First-principles data

When monoclinic ordered Hf₀.₂₅Ti₀.₇₅Si (Pm, no. 6) is calculated with r2SCAN meta-GGA, the bulk modulus B is 155 GPa.